DFT results

With r2SCAN+rVV10, we obtain for Sc2SeSBr2 in Pmm2 a unit cell volume (Z = 1) of 155.6 Å³ and a volume per atom of 25.94 Å³.

Calculations on PbZn₇O₈ in No. 156 with MACE-MPA-0 (machine-learned potential) yield a unit cell volume (16 atoms) of 214.4 Å³.

Calculations on Mn₂In in No. 63 with r2SCAN (remark: not the ground state; doubtful: it relaxed to a cell whose proportions differ from the given one's by over 8%) yield a unit cell volume of 206.9 Å³ and a number of atoms in the cell of 12.

With r2SCAN, we obtain for Ca3Ni4Ge4 in I-43m a unit cell volume (22 atoms) of 387.4 Å³ and a volume per atom of 17.61 Å³.

Calculations on CsMg₂InF₆ in No. 225 with r2SCAN+rVV10 yield a unit cell volume (40 atoms) of 557.6 Å³.

Calculations on α-Ga₄GeO₈ with r2SCAN yield a unit cell volume (Z = 2) of 282.1 Å³.

With PBEsol, we obtain for Au2Ag3Cu3 in P4mm a unit cell volume of 118.2 Å³ and a number of atoms in the cell of 8.

Calculations on Pt4Al3GaGe4 in P-43m with HSE06 yield a unit cell volume of 208.8 Å³, a number of atoms in the cell of 12 and a volume per atom of 17.40 Å³.

Calculations on Ba₂HfZrPd₄ in No. 123 with r2SCAN yield a unit cell volume of 184.6 Å³ and a number of formula units Z of 1.

With PBEsol, we obtain for Y₅Cu₄Al in No. 123 a unit cell volume of 206.1 Å³ and a number of atoms in the cell of 10.

With MACE-MPA-0 (machine-learned potential), we obtain for AgCu₇ in No. 139 a unit cell volume of 205.0 Å³ and a number of formula units Z of 2.

Calculations on RaSrI₄ in No. 4 with HSEsol yield a unit cell volume of 538.8 Å³ and a number of atoms in the cell of 12.